Crystal; Space group; Case; Theory; Remark; Result
Hg3BeTe4; I-42m; V_Te defect; HSE06; -; "trap level E_t − E_v (2+/0) 0.47 eV; trap depth E_c − E_t (2+/0) 0.40 eV"
Sr2TiSiO6; P212121; -; r²SCAN+rVV10; -; enthalpy of formation -3.4 eV per atom
Na3Ca2ZrO6; C2/m; -; r²SCAN; -; enthalpy of formation -2.6 eV per atom
AgSnO(AsO4); C2/c; Al_Sn defect, in equilibrium with the host's decomposition products; r²SCAN with HSE06 band edges; further charges may be stable; defect formation energy of the -1 charge state for E_F at the valence band edge 2.21 eV
Y2Zr2GaSb; I4mm; -; r²SCAN; -; "Y 4d PDOS per atom integrated over occupied states 2.0; band center ε_4d − E_F of occupied Y states -1.69 eV; Zr 4d PDOS per atom integrated over occupied states 3.1; band center ε_4d − E_F of occupied Zr states -1.53 eV; Ga 4s PDOS per atom integrated over occupied states 1.2; band center ε_4s − E_F of occupied Ga states -6.24 eV"
BaAg2SiTe2Se2; C2; -; r²SCAN + spin-orbit coupling; The undoped crystal's own electrons and holes change the coefficient by 10 μV/K or more up to 10¹⁸ per cm³ at 600 K and up to 10¹⁹ at 900 K, and the second set's often at heavier doping and lower temperature too. Those values hang on the gap, and on giving electrons and holes the same relaxation time. r2SCAN usually makes a gap too narrow. HSE06 gives these bands a gap of 0.93 eV; "thermopower of the undoped material at 300 K assuming DOS-proportional scattering 195 μV K⁻¹; thermopower of the undoped material at 600 K assuming DOS-proportional scattering 109 μV K⁻¹; thermopower of the undoped material at 900 K assuming DOS-proportional scattering 89 μV K⁻¹"
tetragonal InTe; I4/mcm; +0.8% strain applied along the [001] axis; PBEsol; -; "strain energy per atom 0.312 meV per atom; σ (uniaxial, tension positive) 0.427 GPa"
K2PuSe3; C2/m; -; r²SCAN+rVV10; -; separation of the two highest valence bands in the VBM spin channel 0.01 eV
PtSc6O12; R-3; -; r²SCAN; may be too low, without LO-TO splitting; ω_max 704 cm^-1
HfSbO4; C2/m; -; r²SCAN+D3(BJ); -; N(E) within ~0.2 eV of E_F 0.361 states/eV per atom
cubic Ta(110)/cubic La(111), coincidence cell 2; -; -; r²SCAN+rVV10; -; "ideal work of separation 2.74 J/m²; shortest interfacial contact distance 2.95 Å; contact potential across the interface 1.61 eV"
AlTaO4; I4_1/a; -; PBEsol; without LO-TO splitting; highest Γ-point phonon frequency 817 cm^-1
ordered Zr2.5Ti2.5Ge3; Amm2; neutral V_Ti defect (5-fold site), 32-atom cell, chemical potentials of the pure elements; LDA; doubtful: it includes the strain energy of another functional's geometry; formation energy E_f 3.1 eV
Fr2RbYF6; Fm-3m; -; r²SCAN; -; r2SCAN band gap without spin-orbit coupling 6.89 eV
SrAg5; F-43m; at a pressure of 0.5 GPa; PBEsol; -; lowest zone-center optical phonon frequency (negative if imaginary) 53.23 cm^-1
SrIrGa2; P6_3/mmc; -; r²SCAN; -; "11 component of the elastic stiffness tensor in Voigt notation 164 GPa; 12 component of the elastic stiffness tensor in Voigt notation 99.2 GPa; 13 component of the elastic stiffness tensor in Voigt notation 29.1 GPa; 33 component of the elastic stiffness tensor in Voigt notation 105 GPa; 44 component of the elastic stiffness tensor in Voigt notation 29.4 GPa"
BaAu2P4; Fddd; ε_biax = -1% in the (010) plane; HISS; -; calculated E_g 0.8 eV
TmCuSi; P6_3/mmc; (10-12) surface, CuSi termination above 2 Tm; r²SCAN; -; scalar surface stress ½ Tr f (positive if tensile) 1.5 N/m
La3Pt2; R-3; -; r²SCAN; -; "color coordinate L* 79; color coordinate a* 0.00; b* value 18; chroma in the CIE L*a*b* colour space 18"
DyCo(CN)6·4H2O; Cmcm; -; r²SCAN+rVV10; -; "ω_max 3752 cm^-1; highest LO phonon frequency at Γ 3752 cm^-1; first moment of the normalized phonon density of states 889 cm^-1; Debye temp. (from avg. phonon frequency) 1706 K; largest gap in the vibrational density of states (VDOS) 1170 cm^-1; zero-point energy 165.4 meV per atom"
Cu2HgSiSeS3; Cm; -; r²SCAN; -; "modulus of elasticity in shear 28.9 GPa; Young's modulus of elasticity 76.9 GPa; negative ratio of transverse to axial strain 0.33; ρ_calc 5.51 g/cc; inverse volume compressibility 76.0 GPa; universal anisotropy index (5G_V/G_R + K_V/K_R − 6) 0.84"
LuMnO3; Pnma; Pb_Mn defect, Pb doping level: 25%; TASK; -; "M_tot per cell 11 μ_B; maximum site-projected spin moment 3.801 μ_B"
tetragonal LaOF(100)/tetragonal CuInSe2(110) heterointerface; -; -; r²SCAN+rVV10 with HSE06 band edges; -; "valence band offset (LaOF relative to CuInSe2) -2.70 eV; conduction band offset (LaOF relative to CuInSe2) 2.95 eV"
KLiZnSe2; I-4m2; -; r²SCAN + spin-orbit coupling; -; r2SCAN band gap with spin-orbit coupling 2.35 eV
ZrTaMnRu; P4mm; -; r²SCAN; -; "reflectance at a wavelength of 450 nm 58 %; reflectance at a wavelength of 550 nm 56 %; reflectance at a wavelength of 633 nm 54 %; reflectance at a wavelength of 650 nm 54 %"
AgAu7Ga2Sn2; I4/mmm; -; r²SCAN; -; "bare Drude plasma energy 5.25 eV; smallest principal value of unscreened ħω_p 3.52 eV; lowest plasmon energy 9.85 eV; localized surface plasmon resonance quality factor −ε_1/ε_2 at 633 nm 1.2; fraction of incident sunlight absorbed by an opaque specimen 22 %; T_lum (film thickness 10 nm) 24 %"
K2H2P2O6·2H2O; P21/c; -; r²SCAN; -; energy separation ΔE to the next valence band 0.00 eV
MgFeTiO4; P4_122; -; r²SCAN+U; -; "in-plane (ab) hole effective mass 34 m_e; hole effective mass along c 14 m_e"
Nb4Pb3Te; P4/nmm; -; r²SCAN+rVV10; -; "ρ_calc 9.67 g/cc; energy relative to competing phases 30 meV per atom; cohesive energy per atom 4.94 eV per atom; total DOS at the Fermi energy 0.72 per eV per atom"
C5H15Cl2NPW; P-1; -; r²SCAN+rVV10; -; "nearest-neighbour bond length d(N–H) 1.02 Å; nearest-neighbour bond length d(H–C) 1.09 Å; nearest-neighbour bond length d(C–P) 1.81 Å; nearest-neighbour bond length d(N–W) 1.91 Å; nearest-neighbour bond length d(W–Cl) 2.40 Å"
CaAl2O4; P2_1/m; (0 0 1) surface, Ca termination above 2 O; r²SCAN; -; shift of the outer Ca atoms toward the vacuum, relative to the slab midplane -0.23 Å
tetragonal Sr4As2O(001)/HfO2(100) (Pca2_1); -; -; r²SCAN+rVV10; -; "ideal work of separation 1.27 J/m²; shortest interfacial contact distance 2.52 Å; interfacial dipole -1.48 eV"